Computed values

zirconium oxide Zr$_{2}$O (space group Pnnm); r2SCAN; ρ 6.92 g/cm3; cohesive energy E$_{c}$ 6.70 eV per atom; density of states at the Fermi level 0.387 per eV per atom